Computed values

Task: estimate the r2SCAN result for La2Pd9Au [P4/mmm].
Answer: unit cell volume (12 atoms) 210.8 Å³

Q: What does LDA give for manganese dioxide [Fm-3m, cubic] (remark: doubtful)?
A: The unit cell volume is 93.37 Å³ and the number of formula units Z is 4.

Task: estimate the r2SCAN result for Ru2TcLiSi2 [I4/mmm, tetragonal].
Answer: unit cell volume (Z = 4) 296.2 Å³

Q: What does PBEsol give for Co2Ti5 [C2/c, monoclinic]?
A: The unit cell volume is 413.3 Å³, the number of atoms in the cell is 28 and the volume per atom is 14.76 Å³.

Q: What does r2SCAN give for CuZrTa [I4mm, tetragonal]?
A: The unit cell volume is 104.1 Å³ and the number of atoms in the cell is 6.

Q: What does r2SCAN give for CmOCl [P4/nmm, tetragonal]?
A: The unit cell volume is 108.5 Å³ and the number of atoms in the cell is 6.

Q: What does r2SCAN+U give for Ba2CuTeO6 [I4/mmm]?
A: The unit cell volume is 272.4 Å³ and the number of formula units Z is 2.

Q: What does r2SCAN give for CuPt12Hf3 [P4/mmm, tetragonal]?
A: The unit cell volume (Z = 1) is 250.9 Å³.

Task: estimate the Hartree-Fock result for MoLiCs2F6 [Fm-3m, cubic].
Answer: unit cell volume 707.2 Å³ and number of formula units Z 4

Task: estimate the r2SCAN result for V2Mn3Fe4Al3 [P-3m1].
Answer: unit cell volume 140.3 Å³ and number of atoms in the cell 12

Task: estimate the MS1 result for GaInSc2N4 [R-3m, rhombohedral].
Answer: unit cell volume (hexagonal axes, 24 atoms) 271.3 Å³

Q: What does PBEsol give for PbRbCsCl6 [F-43m, cubic]?
A: The unit cell volume is 1096 Å³ and the number of formula units Z is 4.

Q: What does PBEsol give for Ag4Au3Sr2 [Fmmm, orthorhombic]?
A: The unit cell volume is 753.7 Å³ and the number of formula units Z is 4.

Q: What does r2SCAN give for Co2MnSn [Fm-3m]?
A: The unit cell volume is 210.7 Å³ and the number of formula units Z is 4.

Q: What does LDA give for TiZr2Si3O12 [P2, monoclinic]?
A: The unit cell volume is 271.8 Å³ and the number of atoms in the cell is 18.

Q: What does PBEsol give for MgZnSe2 [P63mc]?
A: The unit cell volume is 194.1 Å³ and the number of atoms in the cell is 8.

Q: What does r2SCAN give for CuNi(TeO3)2 [P21/m]?
A: The unit cell volume (Z = 2) is 238.2 Å³.

Q: What does LDA give for arsenous chloride [R-3, rhombohedral]?
A: The unit cell volume (hexagonal axes, Z = 6) is 590.7 Å³.

Task: estimate the PBE result for Ga5CoEr10 [Fmm2, orthorhombic].
Answer: unit cell volume (Z = 4) 1565 Å³

Q: What does r2SCAN give for Zn6IrPt [P4/mmm]?
A: The unit cell volume (Z = 1) is 110.4 Å³.

Task: estimate the r2SCAN result for gallium-II [I-43d, cubic].
Answer: unit cell volume (12 atoms) 213.7 Å³

Task: estimate the r2SCAN+rVV10 result for Rh2Ba8F [C2/m, monoclinic].
Answer: unit cell volume 990.0 Å³ and number of formula units Z 2

Task: estimate the r2SCAN result for Ba6RhAu3 [P21/c].
Answer: unit cell volume (20 atoms) 793.6 Å³ and volume per atom 39.68 Å³

Task: estimate the rMS-RPBEl result for FeSi2 [P4/mmm].
Answer: unit cell volume 36.86 Å³ and number of atoms in the cell 3